r2SCAN predicts that trigonal TiPtAl2 (space group P3m1, no. 156) has a frequency of the lowest Γ-point optical mode (negative values denote imaginary frequencies) of 92.99 cm-1. SCAN predicts that GaBP2 (space group P3m1) has a frequency of the lowest Γ-point optical mode (negative values denote imaginary frequencies) of 118.6 cm-1.